DFT results

La4Ga2O in I4/mmm, no. 139 by PBEsol -> V/N 26 Å3/atom
Ti6PtAg in Pm-3, no. 200 by r²SCAN -> V/N 16 Å3/atom